We ran DFT-r2SCAN on Ca3Ti3Cu4 (Cmmm) and found that its calculated density is 4.09 g cm⁻³, its energy above the convex hull of competing phases is 56 meV atom⁻¹, its E_coh is 3.64 eV per atom and its N(E_F) is 0.72 per eV per atom.